Calculated properties

orthorhombic VNiGe [#62] was studied in DFT-PBEsol, where its average DOS within approximately ±0.4 eV of the Fermi level equals 0.900 states/eV per atom.
Within DFT-r2SCAN, Zr13Rh2 [P-1] is found to have a mean Bader effective charge Q_B of Zr of 0.34 e and a mean Bader effective charge Q_B of Rh of -2.22 e.
orthorhombic LaNi2Ga4 [#62] was studied in DFT-r2SCAN, where its gallium 4s occupation number per atom equals 1.1, its occupied Ga 4s band center relative to the Fermi level equals -6.58 eV, its gallium 4p occupation number per atom equals 2.2 and its occupied Ga 4p band center relative to the Fermi level equals -3.50 eV.
SrMg2As2 [P-3m1] was studied in DFT-HSE06, where its theoretical lowest direct bandgap equals 2.32 eV and its theoretical E_g (with SOC) equals 1.85 eV.